DFT results

Compound & Functional & Remark & Result \\
\hline
a-InSe (atomic ratio In:Se = 11:89) & r²SCAN+rVV10 & a learned potential made the glass & phonon heat capacity C_v(500 K) in the harmonic approximation 0.296 J/(g K); phonon heat capacity C_v(600 K) in the harmonic approximation 0.297 J/(g K) \\
a-Si–B–O–N (30.6 at.% Si, 8.1 at.% B, 36.7 at.% O and 24.5 at.% N) & r²SCAN+rVV10 & a learned potential made the glass & phonon heat capacity C_v(100 K) in the harmonic approximation 0.218 J/(g K); phonon heat capacity C_v(150 K) in the harmonic approximation 0.373 J/(g K); phonon heat capacity C_v(200 K) in the harmonic approximation 0.512 J/(g K); phonon heat capacity C_v(250 K) in the harmonic approximation 0.633 J/(g K); phonon heat capacity C_v(300 K) in the harmonic approximation 0.736 J/(g K); phonon heat capacity C_v(400 K) in the harmonic approximation 0.896 J/(g K) \\
a-Al–Nb–Ti–O (17.1 at.% Al, 12 at.% Nb, 5.1 at.% Ti and 65.8 at.% O) & r²SCAN+rVV10 & a learned potential made the glass & phonon heat capacity C_v(500 K) in the harmonic approximation 0.744 J/(g K); phonon heat capacity C_v(600 K) in the harmonic approximation 0.777 J/(g K) \\
a-Si–K–P–O (21.8 at.% Si, 11.5 at.% K, 5 at.% P and 61.8 at.% O) & r²SCAN+rVV10 & a learned potential made the glass & phonon heat capacity C_v(500 K) in the harmonic approximation 0.918 J/(g K); phonon heat capacity C_v(600 K) in the harmonic approximation 0.970 J/(g K) \\
amorphous In76Zn24 oxide & r²SCAN+rVV10 & a learned potential made the glass & phonon heat capacity C_v(500 K) in the harmonic approximation 0.435 J/(g K); phonon heat capacity C_v(600 K) in the harmonic approximation 0.446 J/(g K) \\
amorphous La45Al39Hf16 oxide & r²SCAN+rVV10 & a learned potential made the glass & phonon heat capacity C_v(100 K) in the harmonic approximation 0.167 J/(g K); phonon heat capacity C_v(150 K) in the harmonic approximation 0.245 J/(g K); phonon heat capacity C_v(200 K) in the harmonic approximation 0.305 J/(g K); phonon heat capacity C_v(250 K) in the harmonic approximation 0.350 J/(g K); phonon heat capacity C_v(300 K) in the harmonic approximation 0.383 J/(g K); phonon heat capacity C_v(400 K) in the harmonic approximation 0.427 J/(g K) \\
amorphous Co-Fe-Zr-B alloy (21 at.% Fe, 14 at.% Zr and 10 at.% B, balance Co) & DFT (r2SCAN) & a learned potential made the glass & phonon heat capacity C_v(500 K) in the harmonic approximation 0.413 J/(g K); phonon heat capacity C_v(600 K) in the harmonic approximation 0.418 J/(g K) \\
ZrCoFe amorphous alloy (atomic ratio Zr:Co:Fe = 66.7:16.6:16.6) & DFT (r2SCAN) & a learned potential made the glass & phonon heat capacity C_v(500 K) in the harmonic approximation 0.307 J/(g K); phonon heat capacity C_v(600 K) in the harmonic approximation 0.308 J/(g K) \\
amorphous Si46B30P24 oxide & r²SCAN+rVV10 & a learned potential made the glass & phonon heat capacity C_v(100 K) in the harmonic approximation 0.276 J/(g K); phonon heat capacity C_v(150 K) in the harmonic approximation 0.424 J/(g K); phonon heat capacity C_v(200 K) in the harmonic approximation 0.553 J/(g K); phonon heat capacity C_v(250 K) in the harmonic approximation 0.663 J/(g K); phonon heat capacity C_v(300 K) in the harmonic approximation 0.759 J/(g K); phonon heat capacity C_v(400 K) in the harmonic approximation 0.909 J/(g K) \\
a-Al–B–Si–O (20.9 at.% Al, 15.8 at.% B, 2.8 at.% Si and 60.6 at.% O) & r²SCAN+rVV10 & a learned potential made the glass & phonon heat capacity C_v(100 K) in the harmonic approximation 0.263 J/(g K); phonon heat capacity C_v(150 K) in the harmonic approximation 0.432 J/(g K); phonon heat capacity C_v(200 K) in the harmonic approximation 0.582 J/(g K); phonon heat capacity C_v(250 K) in the harmonic approximation 0.710 J/(g K); phonon heat capacity C_v(300 K) in the harmonic approximation 0.816 J/(g K); phonon heat capacity C_v(400 K) in the harmonic approximation 0.976 J/(g K) \\
a-GeSbTeSe (atomic ratio Ge:Sb:Te:Se = 8:29:10:53) & r²SCAN+rVV10 & a learned potential made the glass & phonon heat capacity C_v(100 K) in the harmonic approximation 0.197 J/(g K); phonon heat capacity C_v(150 K) in the harmonic approximation 0.226 J/(g K); phonon heat capacity C_v(200 K) in the harmonic approximation 0.240 J/(g K); phonon heat capacity C_v(250 K) in the harmonic approximation 0.247 J/(g K); phonon heat capacity C_v(300 K) in the harmonic approximation 0.251 J/(g K); phonon heat capacity C_v(400 K) in the harmonic approximation 0.255 J/(g K) \\
a-Hf–Al–Zr–O–N (19.5 at.% Hf, 11.5 at.% Al, 8.8 at.% Zr, 33.1 at.% O and 27.1 at.% N) & r²SCAN+rVV10 & a learned potential made the glass & phonon heat capacity C_v(100 K) in the harmonic approximation 0.129 J/(g K); phonon heat capacity C_v(150 K) in the harmonic approximation 0.197 J/(g K); phonon heat capacity C_v(200 K) in the harmonic approximation 0.253 J/(g K); phonon heat capacity C_v(250 K) in the harmonic approximation 0.296 J/(g K); phonon heat capacity C_v(300 K) in the harmonic approximation 0.329 J/(g K); phonon heat capacity C_v(400 K) in the harmonic approximation 0.372 J/(g K) \\